tetragonal Ni₃Au₃Mn₂ [P4̄m2] | DFT (PBE) | cell volume V (Z = 1) 114.1 Å³
tetragonal WO₂F [P4/mmm] | PET-OMat-S (machine-learned potential) | unit-cell volume 62.15 Å³ | number of atoms in the cell 4
tetragonal copper niobium selenide [I4̄2m] | vdW-DF2 | unit cell volume 394.8 Å³ | number of atoms in the cell 16
rhombohedral Co₃Ca₂O₈ [R3̄m] | DFT (r2SCAN) | conventional cell volume (hexagonal axes, Z = 3) 434.5 Å³ | volume per atom 11.14 Å³
hexagonal ZnPtHf [P6̄2m] | DFT (r2SCAN) | cell volume V 153.4 Å³ | number of formula units Z 3
rhombohedral Nb₂LiKO₆ [R3] | DFT (r2SCAN) | cell volume V (hexagonal axes) 376.4 Å³ | number of formula units Z 3 | volume per atom 12.55 Å³
monoclinic AgPdLa₃ [C2/m] | DFT (r2SCAN) | unit cell volume 605.0 Å³ | number of formula units Z 4
cubic GaNiRhSc [F4̄3m] | LAK | volume of the unit cell 239.1 Å³ | number of atoms in the cell 16 | volume per atom 14.94 Å³
Nb4GePN2 [P-6m2] | hybrid DFT (HSE06) | volume of the conventional unit cell (8 atoms) 108.4 Å³ | volume per atom 13.55 Å³
orthorhombic AuPdHf [Cmmm] | DFT (r2SCAN) | volume of the unit cell 210.7 Å³ | number of formula units Z 4
triclinic EuMoP₂O₈ [P1̄] | r2SCAN+U | unit-cell volume (Z = 2) 308.4 Å³
LaAcFe2O6 [R-3] | r2SCAN+rVV10 | unit-cell volume (hexagonal axes) 734.4 Å³ | number of formula units Z 6
cubic In₂Rh [Fm3̄m] | OFR2 | volume of the unit cell 249.4 Å³ | number of atoms in the cell 12
rhombohedral molybdenum diboride [R3̄m] | DFT (PBEsol) | cell volume (hexagonal axes) 240.0 Å³ | number of formula units Z 9 | volume per atom 8.890 Å³
InGa2Al2Sb5 [R3m] | DFT (PBE) | conventional cell volume (hexagonal axes) 941.0 Å³ | number of formula units Z 3 | volume per atom 31.37 Å³
trigonal Pb₂Si₄CGe₅ [P3m1] | DFT (PBE) | unit cell volume (Z = 1) 275.4 Å³ | volume per atom 22.95 Å³
CsRb2KAu2Bi2 [Pm] | mBEEF | cell volume 332.9 Å³ | number of atoms in the cell 8
monoclinic Tl₂TeI₆ [P2₁/c] | AM05 | unit cell volume (Z = 2) 762.1 Å³
BaSrCa2O2Te2 [P3m1] | DFT (r2SCAN) | volume of the unit cell (8 atoms) 237.0 Å³
trigonal Hf₃Br₂Cl₄ [P3m1] | BEEF-vdW | unit cell volume (9 atoms) 213.7 Å³
trigonal Al₂InBP₄ [P3m1] | GFN1-xTB (tight binding) | conventional cell volume 162.6 Å³ | number of formula units Z 1
tetragonal Cr₂V₅Ta [I4/mmm] | DFT (PBEsol) | conventional cell volume 209.0 Å³ | number of atoms in the cell 16
orthorhombic AuK₂As [Cmcm] | DFT (PBE) | cell volume (16 atoms) 493.0 Å³
tetragonal SnSc₂Y₂SiO [P4/nmm] | DFT (r2SCAN) | volume of the unit cell (14 atoms) 312.1 Å³ | volume per atom 22.29 Å³